Simulation summary

When Ce2N2Se (space group P-3m1) is calculated with DFT-r2SCAN, the phonon cutoff frequency is 568 cm^-1, the highest long-wavelength LO phonon frequency ω_LO is 566 cm^-1, the ⟨ω_ph⟩ is 243 cm^-1, the Debye temperature from the mean lattice vibrational frequency is 466 K, the max. phononic bandgap width is 0 cm^-1 and the vibrational zero-point energy is 45.2 meV per atom.